Computed values

barium lead zirconium oxide (BaPbZr₂O₆) (space group Pmm2) by r²SCAN → volume of the conventional unit cell (Z = 1) 147.9 Å³
V₃W₅ intermetallic (space group P4/mmm) by MACE-MPA-0 (machine-learned potential) → volume of the conventional unit cell 121.1 Å³, number of atoms in the cell 8
Ag₄In intermetallic (space group P-6m2) by PET-OMat-S (machine-learned potential) → volume of the conventional unit cell 191.7 Å³, number of atoms in the cell 10
tungsten rhenium telluride (WReTe₄) (space group P-6m2) by rev-vdW-DF2 → volume of the conventional unit cell (Z = 1) 154.1 Å³
Zr₄CN (space group F222) by MACE-MPA-0 (machine-learned potential) → volume of the conventional unit cell 401.8 Å³, number of atoms in the cell 24
silver manganese lead sulfide (Ag₂MnPbS₄) (space group I-42m) by HSE06 (remark: doubtful: it relaxed to a cell whose proportions differ from the given one's by over 8%) → volume of the conventional unit cell 394.3 Å³, number of formula units Z 2
Zn₃SSe₂ (space group P3m1) by PET-OMAD-S (machine-learned potential) → volume of the conventional unit cell 255.7 Å³, number of formula units Z 2
lanthanum ruthenium silicide (LaRu₃Si₂) (space group P6/mmm) by PBE → volume of the conventional unit cell (Z = 1) 101.2 Å³, volume per atom 16.86 Å³
Ge₂ZnO₃ (space group C2/m) by SevenNet-l3i5 (machine-learned potential) (remark: doubtful: it relaxed to a cell whose proportions differ from the given one's by over 8%) → volume of the conventional unit cell (24 atoms) 357.1 Å³
actinium platinum germanide (AcPtGe₃) (space group I4mm) by r2SCAN+rVV10 → volume of the conventional unit cell 208.4 Å³, number of atoms in the cell 10, volume per atom 20.84 Å³
magnesium cadmium oxide (MgCdO₂) (space group P4/mmm) by PBE → volume of the conventional unit cell 48.10 Å³, number of formula units Z 1
Te3Se (space group P3121) by r2SCAN+rVV10 → volume of the conventional unit cell 386.8 Å³, number of atoms in the cell 12
Mg3Au4Al (space group P4/mmm) by PET-OMat-S (machine-learned potential) → volume of the conventional unit cell 141.2 Å³, number of atoms in the cell 8
MgCd₂SSe₂ (space group Imm2) by B3PW91 → volume of the conventional unit cell (Z = 2) 323.7 Å³
AuNb2S4 (space group P3m1) by r2SCAN+rVV10 → volume of the conventional unit cell (Z = 1) 131.0 Å³
lutetium niobium oxide (LuNbO₄) (space group P-4m2) by revTPSS → volume of the conventional unit cell (Z = 1) 65.25 Å³, volume per atom 10.88 Å³